Calculated properties

According to r²SCAN+rVV10, C12H16FeN6O2S2 [P-1] has a field gradient Vzz (S) of 21.8 ×10²¹ V/m², a field gradient's asymmetry (S) of 0.08, a quadrupole coupling size (S) of 36.6 MHz and a highest NQR line (S) of 18.3 MHz.